Simulation summary

Ca2InAlO5 (space group Cmc21)
functional: r2SCAN shifted to the HSE06 gap
onset of direct absorption at 1 per μm: 4.99 eV
computed onset above band gap: 0.31 eV
onset of direct absorption at 10 per μm: 5.63 eV
direct absorption at 589 nm: 0.00 per μm
efficiency of an ideal solar cell 0.5 μm thick by direct absorption: 0.0 %

KLaCdBr6 (space group P-31c)
functional: r2SCAN+rVV10
electron mass (in the ab plane): 0.96 m_e
electron mass (along c): 5.6 m_e

BiSb3Te6 (space group P21/m)
functional: r2SCAN+rVV10 shifted to the HSE06 gap
refractive index at long wavelengths: 4.79
electronic permittivity: 23.0
refractive index at 589 nm: 5.24
birefringence at long wavelengths: 0.641
birefringence at 589 nm: 0.696
onset of direct absorption at 1 per μm: 0.89 eV

Hg2P2Se6 (space group C2/c)
functional: r2SCAN+rVV10
hole density of states mass: 2.1 m_e
effective density of valence states at 300 K: 7.6e+19 per cm³
distance to the next valence band: 0.00 eV

Ti3Ta (space group Pmm2)
functional: r²SCAN
states at the Fermi level per eV per atom of its element (Ti 3d): 1.08
states at the Fermi level per eV per atom of its element (Ta 5d): 0.82

Ir3Rh (space group P4/mmm), Ir_{Rh}^{0} defect, 32-atom cell, Ir-rich
functional: r²SCAN
defect formation energy: -0.04 eV

YAg5Al7 (space group Imm2)
functional: r²SCAN
states at the Fermi level: 0.24 per eV per atom

ScAsS (space group Pnma), (101) surface, ending in Sc over S
functional: r²SCAN
surface energy: 0.89 J/m2

CaVF6 (space group P-1)
functional: HSE
sizes of the largest moments within atomic spheres (V): 0.78 μB

NaCuHfSeS2 (space group Cmcm)
functional: r²SCAN
hole mass (along a): 0.24 m_e
hole mass (along c): 0.78 m_e

BaPdZn2Ga (space group Imm2)
functional: r²SCAN
states at the Fermi level per eV per atom of its element (Ba 5d): 0.51
states at the Fermi level per eV per atom of its element (Pd 4d): 0.21
states at the Fermi level per eV per atom of its element (Zn 3d): 0.008
states at the Fermi level per eV per atom of its element (Ga 4s): 0.058
states at the Fermi level per eV per atom of its element (Ga 4p): 0.71

(ZnxMg1−x)2PN3 (x = 0.75) (space group Cmc21), disordered solid solution
functional: HSE
computed band gap: 4.41 eV

In0.5Ga0.5As0.4375P0.5625/In0.125Al0.1875Ga0.6875As on GaAs(001)
functional: HSE06 + SOC
electron barrier from the first layer into the second: 0.086 eV
hole barrier from the first layer into the second: -0.097 eV
computed first layer's gap: 1.394 eV
computed second layer's gap: 1.384 eV

Pb7SSe5Te (space group R3m)
functional: GGA-PBEsol
remark: doubtful: the gap is so narrow that the bands may be inverted
mean electron mass: 0.11 m_e

HoMnCu4P3 (space group Pnma)
functional: r²SCAN
field gradient Vzz (Mn): -1.68 ×10²¹ V/m²
field gradient's asymmetry (Mn): 0.04
quadrupole coupling size (Mn): 13.4 MHz
highest NQR line (Mn): 4.01 MHz

V3CoRu2 (space group P4/mmm)
functional: r²SCAN
interband ε2 (0.5 eV): 51
interband ε2 (0.75 eV): 53
interband ε2 (1 eV): 37
interband ε2 (1.25 eV): 31
interband ε2 (1.5 eV): 29
interband ε2 (2 eV): 45

AgGaSe2O8 (space group C2/m), -1% biaxial strain in the (001) plane
functional: r²SCAN
longest distance from Se to its first shell of neighbours: 1.667 Å
strain normal to the (001) plane: 0.791 %

Co6ZnGaSn4 (space group P6/mmm)
functional: GGA-PBEsol
lowest optical phonon at the zone centre (negative if imaginary): 47.94 cm⁻¹

Gd2Cu(SeO3)4 (space group P21/c)
functional: r²SCAN
energy above hull: 0.0 meV/atom
cohesive energy: 4.64 eV/atom
density: 5.26 g/cm³

CsPt(SO4)2 (space group P-1), at 300 K
functional: r²SCAN
frequency below which heat is carried (50%): 45 cm-1

Sr4Zr3TiO12 (space group P-1)
functional: r2SCAN with the gap of HSE06, with independent particles
highest principal long-wave refractive index: 2.04
energy of the single oscillator that stands for its dispersion: 9.0 eV

AgIn2AsSe2 (space group I-4m2), on the lattice of AgIn2PSe2
functional: HSE12s
computed smallest direct gap: 0.758 eV

Ti6Bi2N (space group P-3m1)
functional: PBEsol+DMFT
largest lasting moment of a d shell in the paramagnet: 0.306 μB
largest instantaneous moment of a d shell: 1.668 μB
mass enhancement of the quasiparticles: 1.361

RbNa2ScBr6 (space group R3)
functional: r2SCAN+rVV10
field gradient Vzz (Rb): 2.29 ×10²¹ V/m²
field gradient's asymmetry (Rb): 0.00
quadrupole coupling size (Rb): 7.40 MHz
highest NQR line (Rb): 3.70 MHz
field gradient Vzz (Sc): -0.38 ×10²¹ V/m²
field gradient's asymmetry (Sc): 0.00

amorphous germanium silicon oxide (Si/(Ge+Si) = 0.39)
functional: r²SCAN
remark: a learned potential made the glass
static dielectric constant: 4.895

Zr2RhIr (space group Pm)
functional: r²SCAN
energy of formation: -0.90 eV/atom

Ag9Ga2Sn16 (space group I4mm), middle pair
functional: PET-OMAD-S (machine-learned potential)
remark: doubtful: it relaxed to a cell whose proportions differ from the given one's by over 8%
interaction energy of the pair (negative for attraction): -0.037 eV

YFe2Si2 (space group I4/mmm)
functional: r²SCAN
nearest neighbours (Si–Si): 2.39 Å
nearest neighbours (Fe–Si): 2.40 Å
nearest neighbours (Y–Si): 2.98 Å

Sn2TeSe2 (space group Immm)
functional: r2SCAN+rVV10
reflectance (450 nm): 44 %
reflectance (550 nm): 44 %
reflectance (633 nm): 45 %
reflectance (650 nm): 44 %

Sr2Al2Se5 (space group Ima2)
functional: HSE
computed band gap: 1.05 eV

MgNi6Ge6 (space group P6/mmm)
functional: r²SCAN
states at the Fermi level: 0.54 per eV per atom

SnSeTe (space group P-3m1)
functional: DFT-LDA
remark: without LO-TO splitting
top optical phonon: 185 cm-1